GaPt2Zr2 in C2/c, monoclinic; r2SCAN meta-GGA; cell volume V (Z = 4) 359.2 Å³; volume per atom 17.96 Å³
GaCo8Ca3SrKGe7 in P4/nmm, tetragonal; r2SCAN+rVV10; cell volume V (Z = 2) 777.8 Å³
Co4MnTiGe2 in R-3m, rhombohedral; r2SCAN meta-GGA; cell volume V (hexagonal axes) 284.9 Å³; number of formula units Z 3
Tl2HgO in R3m, rhombohedral; vdW-DF-cx; cell volume V (hexagonal axes) 283.9 Å³; number of atoms in the cell 12
GaCoMo in I4mm, tetragonal; r2SCAN meta-GGA; cell volume V 78.84 Å³; number of atoms in the cell 6
SiH4 in I-43m, cubic; optB88-vdW; cell volume V (10 atoms) 131.8 Å³
CaAg2C2O6 in R-3, rhombohedral; optB86b-vdW; cell volume V (hexagonal axes) 412.8 Å³; number of formula units Z 3
Pd2PtHf in P4/mmm, tetragonal; mBEEF; cell volume V (4 atoms) 61.65 Å³; volume per atom 15.41 Å³
LiCaAs in Pnma; HSE06+D3; cell volume V 226.9 Å³; number of formula units Z 4
Al2InScN4 in Pm, monoclinic; MACE-MPA-0+D3(BJ) (machine-learned potential); cell volume V 99.54 Å³; number of formula units Z 1
Hf2Ge in I4/mcm, tetragonal; r2SCAN meta-GGA; cell volume V (12 atoms) 230.4 Å³
SnPd5Co2 in P4/mmm, tetragonal; DFT (PBE); cell volume V (Z = 1) 119.8 Å³